Calculated properties

With DFT-r2SCAN, we obtain for Ti4VGe3(11-22) (space group P-31m) a vacuum work function of 4.1 eV.